Task: estimate the r²SCAN result for Hf2ZnN in P6_3/mmc, No. 194.
Answer: unit cell volume (8 atoms) 124.2 Å³

Q: What does PBE give for TaTiSi4 in Amm2, No. 38?
A: The unit cell volume is 176.3 Å³ and the number of formula units Z is 2.

Q: What does revPBE give for ScYN2 in P3m1, No. 156?
A: The unit-cell volume (4 atoms) is 63.52 Å³ and the volume per atom is 15.88 Å³.

Task: estimate the r2SCAN+rVV10 result for LiCd2Al5Te10 in C2, No. 5.
Answer: unit cell volume 2270 Å³ and number of atoms in the cell 72

Task: estimate the LDA result for MgBePN3 in Cm, No. 8.
Answer: unit cell volume 222.2 Å³, number of formula units Z 4 and volume per atom 9.257 Å³

Task: estimate the r²SCAN result for Gd(OH)2Cl in P21/m.
Answer: unit cell volume (Z = 2) 145.2 Å³ and volume per atom 12.10 Å³

Task: estimate the PBEsol result for Ca2LaNbO6 in C2/m, No. 12.
Answer: volume of the conventional unit cell 281.0 Å³ and number of atoms in the cell 20

Q: What does HSE12s give for VMoPt12Pd2 in I4/mmm, No. 139?
A: The conventional cell volume (Z = 2) is 473.4 Å³.

Q: What does EAM (force field) give for Ti2W2Cu in Cm (remark: doubtful: it relaxed to a cell whose proportions differ from the given one's by over 8%)?
A: The volume of the unit cell is 159.2 Å³ and the number of atoms in the cell is 10.

Q: What does r²SCAN give for MgHfCu4Zn2 in P4/mmm?
A: The unit cell volume is 112.5 Å³ and the number of atoms in the cell is 8.

Task: estimate the PET-MAD-S 1.6 (machine-learned potential) result for PbTa6C3Ge4 in R3m, No. 160.
Answer: unit cell volume (hexagonal axes) 749.0 Å³ and number of atoms in the cell 42

Task: estimate the r2SCAN+rVV10 result for Na2PaSe3 in C2/m, No. 12.
Answer: unit cell volume (Z = 4) 628.3 Å³